| Crystal | Space group | Method | Co quadrupolar coupling constant C$_{Q}$ (absolute value) [MHz] | Co NQR frequency ν$_{NQR}$ (highest line) [MHz] | EFG V$_{zz}$ (Cr) [×10²¹ V/m²] | Asymmetry parameter of the electric field gradient at Cr | Cr quadrupolar coupling constant C$_{Q}$ (absolute value) [MHz] | Cr NQR frequency ν$_{NQR}$ (highest line) [MHz] |
|---|---|---|---|---|---|---|---|---|
| KCoCrSe$_{3}$ | P2$_{1}$/m | r²SCAN | 14.0 | 2.76 | 1.61 | 0.19 | 5.86 | 2.95 |